Formula  Space group  Functional  Zero-frequency electronic refractive index  Optical permittivity ε_opt  Optical constant n at 589 nm  Birefringence Δn at long wavelengths
C12H6KN4O2S  P21/m, #11  r2SCAN+rVV10 shifted to the HSE06 gap  1.96  3.85  2.15  0.553